Computed values

Within rev-vdW-DF2, a sheet of BAs [P63/mmc] (3 layers) is found to have an energy of cleavage of 0.3 J m⁻².
Within r²SCAN+D3(BJ), a sheet of BiTeCl [P63mc] (2 layers) is found to have an energy of cleavage of 0.3 J m⁻².
Within DFT-LDA, a sheet of BP [P63/mmc] (3 layers) is found to have an energy of cleavage of 0.2 J m⁻².
A two-dimensional crystal of alpha-tin monoxide (2 layers) was studied in vdW-DF-C09, where its energy of cleavage equals 0.6 J m⁻².
A two-dimensional crystal of 2H-tungsten disulfide (5 layers) was studied in rev-vdW-DF2, where its energy of cleavage equals 0.4 J m⁻².
Within PBEsol+D3(BJ), a two-dimensional crystal of ordered SnS<sub>1.5</sub>Se<sub>0.5</sub> [#6] (1 layer) (remark: doubtful: it includes the strain energy of another functional's geometry) is found to have an energy of cleavage of 0.6 J m⁻².
Within PBE+D3(BJ), a two-dimensional crystal of MoReS<sub>4</sub> [#8] (2 layers) is found to have an energy of cleavage of 0.6 J m⁻².
A sheet of ZrTe5 [Cmcm] (1 layer) was studied in PET-OMat-S+D3(BJ) (machine-learned potential), where its energy of cleavage equals 0.3 J m⁻².
Within rev-vdW-DF2, a sheet of alpha-GeSe [Pnma] (2 layers) (remark: doubtful) is found to have an energy of cleavage of 0.5 J m⁻².
A two-dimensional crystal of t-barium tetrafluorostannate (1 layer) was studied in PET-OMat-S+D3(BJ) (machine-learned potential), where its energy of cleavage equals 0.3 J m⁻².
Within PET-MAD-S 1.6+D3(BJ) (machine-learned potential), a sheet of In2SeS [Cm] (1 layer) is found to have an energy of cleavage of 0.4 J m⁻².
A two-dimensional crystal of Bi<sub>5</sub>SbTe<sub>9</sub> [#8] (2 layers) was studied in PBE+D3(BJ), where its energy of cleavage equals 0.4 J m⁻².
Within PBE+D3(BJ), a two-dimensional crystal of ordered Hf<sub>0.5</sub>Zr<sub>0.5</sub>Se<sub>2</sub> [#12] (3 layers) is found to have an energy of cleavage of 0.5 J m⁻².
A two-dimensional crystal of Sc<sub>2</sub>Sb<sub>2</sub>SeTe<sub>5</sub> [#8] (2 layers) was studied in MACE-MPA-0+D3(BJ) (machine-learned potential), where its energy of cleavage equals 0.5 J m⁻².
Within DFT-LDA, a two-dimensional crystal of 1T-platinum diselenide [#164] (3 layers) is found to have an energy of cleavage of 0.5 J m⁻².
A two-dimensional crystal of orthorhombic germanium monosulfide (1 layer) was studied in rev-vdW-DF2, where its energy of cleavage equals 0.5 J m⁻².